First-principles data

According to r2SCAN+rVV10, Ni substituting for Pt in CoPt3 in Pm-3m (1 in 24) (remark: doubtful: it includes the strain energy of another functional's geometry) has a substitution energy of 0.10 eV.